Task: estimate the DFT-r2SCAN result for BaTiTe$_3$ (space group Cmc2$_1$, no. 36).
Answer: unit cell volume 652.0 Å³ and number of formula units Z 4

Q: What does DFT-r2SCAN give for Ga4AlAsP4 (space group R3m)?
A: The conventional cell volume (hexagonal axes) is 623.8 Å³ and the number of atoms in the cell is 30.

Q: What does DFT-HSE06 give for K$_2$SrNb$_6$Cl$_{18}$ (space group R$\bar{3}$, no. 148)?
A: The volume of the conventional unit cell (hexagonal axes, 81 atoms) is 2038 Å³.

Task: estimate the DFT-PBE result for GeSiO$_4$ (space group Cmmm, no. 65).
Answer: unit-cell volume 106.4 Å³ and number of atoms in the cell 12

Task: estimate the SevenNet-l3i5 (machine-learned potential) result for MnBi (space group Cmcm, no. 63).
Answer: unit cell volume (8 atoms) 186.5 Å³

Task: estimate the PET-OMat-S (machine-learned potential) result for wurtzite GaAs (space group P6$_3$mc, no. 186).
Answer: unit-cell volume 95.25 Å³ and number of atoms in the cell 4

Task: estimate the DFT-HSE06 result for ZrMnIrSi (space group F-43m).
Answer: volume of the conventional unit cell (Z = 4) 228.1 Å³

Task: estimate the PET-OMat-S (machine-learned potential) result for VNbO$_4$ (space group P2$_1$/m, no. 11).
Answer: unit cell volume 229.0 Å³ and number of formula units Z 2